Calculations on Cr2N (I4_1/amd) with r2SCAN yield a unit-cell volume (Z = 4) of 136.1 Å³.

Calculations on Ba2Mg3Al (R-3m) with PBEsol yield a unit cell volume (hexagonal axes) of 543.0 Å³ and a number of atoms in the cell of 18.

With PBEsol, we obtain for ZrPdGe (Pnma) a unit cell volume (Z = 4) of 200.8 Å³ and a volume per atom of 16.73 Å³.

With r²SCAN+rVV10, we obtain for BaZrP (P4/nmm) a unit-cell volume (Z = 2) of 188.9 Å³.

Calculations on inverse spinel Cd2SnO4 (Imma) with r2SCAN yield a conventional cell volume of 392.1 Å³, a number of atoms in the cell of 28 and a volume per atom of 14.00 Å³.

With PBEsol, we obtain for CoZrN2Cl (F222) a unit cell volume of 292.6 Å³ and a number of formula units Z of 4.

Calculations on m-Ni4B3 with r2SCAN yield a conventional cell volume of 233.2 Å³ and a number of formula units Z of 4.

With Stillinger-Weber (force field), we obtain for Zn7S6Se (Imm2) a cell volume (Z = 2) of 568.4 Å³.